* grattarolaite (Fe$_{3}$PO$_{7}$) [#160]: PBEsol (remark: not the ground state) magnetic moment 14.99 μB/formula unit
* Cs$_{2}$KMoBr$_{6}$ [#225]: DD-r2SCANH (remark: other calculations of this phase find no net moment) magnetic moment 3.0 μB/formula unit
* BaSr2CaSnSeS4 [Cmc21]: r2SCAN+rVV10 magnetic moment 0.00 μB/formula unit
* TlNpGeO$_{5}$ [#15]: r²SCAN magnetic moment 0.00 μB/formula unit
* UNpN$_{2}$ [#166]: r²SCAN magnetic moment 0.00 μB/formula unit
* MoCrB [#62]: r²SCAN magnetic moment 0.00 μB/formula unit
* ZrFeSi [#62]: r²SCAN magnetic moment 2.02 μB/formula unit
* CdMnAsCl [#187]: PBE+D3(BJ) (remark: another spin order may be lower) magnetic moment 4.99 μB/formula unit